Simulation summary

rev-vdW-DF2 run on B6 N5 Sb1 in R32 finished: cell volume (hexagonal axes, 36 atoms) = 413.9 Å³
DFT (PBEsol) run on Al1 Cu1 Ni1 in P4mm finished: cell volume = 71.15 Å³, number of formula units Z = 2, volume per atom = 11.86 Å³
r2SCAN meta-GGA run on Gd1 Na1 O3 Pd1 in C2/m finished: cell volume (24 atoms) = 320.6 Å³, volume per atom = 13.36 Å³
r2SCAN+SOC run on Al1 La1 Ni3 Zn1 in P2/m finished: cell volume (6 atoms) = 93.12 Å³
r2SCAN meta-GGA run on Ba3 O8 S1 Sc2 Zr1 in C2/m finished: cell volume (30 atoms) = 470.7 Å³
DFT-LDA run on gamma′-Ni4N finished: cell volume = 48.23 Å³, number of atoms in the cell = 5
rSCAN run on antiperovskite Co3CuN finished: cell volume = 51.53 Å³, number of atoms in the cell = 5
r2SCAN meta-GGA run on Rb2O8IBr in I-4m2 finished: cell volume (24 atoms) = 457.7 Å³